Calculated properties

Q: What does r2SCAN+rVV10 give for Cmcm NbB(001) on I4/mmm Ba2ZrO4(001)?
A: The shortest distance across the interface is 2.13 Å and the interface dipole potential is 3.02 eV.

Q: What does r2SCAN+rVV10 give for Fd-3m LaNi2(100) on Fd-3m Si(100), fit 2?
A: The shortest distance across the interface is 2.20 Å and the interface dipole potential is -1.78 eV.

Q: What does r2SCAN+rVV10 give for a film of NbGe2(10-10) on La2SiO5(100)?
A: The shortest distance across the interface is 2.07 Å and the interface dipole potential is 1.85 eV.

Task: estimate the r2SCAN+rVV10 result for a film of RuO2(101) on hexagonal CdSe(10-10).
Answer: shortest distance across the interface 2.32 Å and interface dipole potential -0.06 eV